Calculated properties

| Compound | Symmetry | Case | Theory | Remark | Electron effective mass [m_e] |
|---|---|---|---|---|---|
| ordered Rb$_{0.5}$Na$_{0.5}$ScS$_{2}$ | P$\bar{6}$m2 | - | WC | - | 0.65 |
| Hg$_{2}$Ta$_{2}$O$_{7}$ pyrochlore | - | - | r²SCAN | - | 0.26 |
| Ca$_{2}$RuO$_{4}$ | Pbca | - | r²SCAN | - | 5.80 |
| SrP$_{2}$O$_{6}$ | P2$_{1}$/c | - | r²SCAN | - | 0.52 |
| C$_{19}$H$_{14}$NP | P$\bar{1}$ | - | r2SCAN+rVV10 | - | 7.00 |
| KMg$_{4}$(PO$_{4}$)$_{3}$ | Pnnm | - | r²SCAN | - | 0.50 |
| LaYSc$_{2}$Ge$_{2}$O$_{10}$ | C2 | - | PBEsol | - | 0.46 |
| KLaTi$_{2}$O$_{6}$ | Amm2 | with the lattice vectors of KLaZr$_{2}$O$_{6}$ | BLYP | - | 2.01 |
| HgNO$_{3}$I | Pnma | - | r2SCAN+D3(BJ) | - | 0.96 |
| Tl2MnF5 | P4/mmm | - | r2SCAN+U | - | 2.20 |
| Ba$_{5}$Cr$_{5}$O$_{14}$ | C2/m | - | r2SCAN+U | - | 5.40 |
| HfTi$_{2}$O$_{6}$ | Cm | - | LDA | doubtful | 1.68 |
| InGaTe$_{2}$S | Cm | - | BEEF-vdW | doubtful: the gap is so narrow that the bands may be inverted | 0.13 |